DFT results

Mg₂P₂Se₆ (R3̄, rhombohedral) / r2SCAN+rVV10 / density: 4.07 g/cm³ / decomposition energy (negative if stable): -92 meV per atom / atomisation energy per atom: 3.42 eV per atom